DFT results

r2SCAN+U+rVV10 predicts that Sn2CrTlCl8 (space group P-1, No. 2) has a volume of 26 Å3/atom.